Computed values

formula  symmetry  system  theory  remark  result
HgPtCl6  C2/c, monoclinic  -  r2SCAN+rVV10  -  mean Bader charge on mercury atoms 0.95 e; mean Bader charge on platinum atoms 1.08 e; mean Bader charge on chlorine atoms -0.34 e
Nb2Ga4C5  R-3m, rhombohedral  -  Meep, on r2SCAN  -  wire-grid PER at 365 nm 23.0 dB; wire-grid transmittance T at λ = 365 nm 68 %
LaPS  Pnma, orthorhombic  -  G₀W₀@r2SCAN (with r2SCAN's spin-orbit coupling added)  -  calculated min. direct gap (G0W0, incl. SOC) 1.37 eV; calculated G₀W₀+SOC gap difference Eg(direct) − Eg(fundamental) 0.46 eV
WC-type ZrTe  -  single manganese impurity atom  r2SCAN meta-GGA  it replaces Zr  enthalpy of dissolution per solute atom at saturation 1.29 eV; ΔV 0.5 Å³ per solute atom; impurity moment μ_imp 4.2 Bohr magnetons
LaAg5F8  I-4m2, tetragonal  -  r2SCAN meta-GGA  -  shortest Ag–F distance 2.35 Å; shortest La–F distance 2.38 Å
BaAsH  R3m  -  GGA-PBEsol  doubtful  static dielectric constant 15.8
Au3Al2  Pnma, orthorhombic  -  r2SCAN meta-GGA  -  average volume per atom 17.5 A^3/atom
Sr4ScMoO8  P2/m, monoclinic  -  r2SCAN+U  -  mean Bader charge on strontium atoms 1.60 e; mean Bader charge on scandium atoms 2.06 e; mean Bader charge on molybdenum atoms 2.64 e; mean Bader charge on oxygen atoms -1.39 e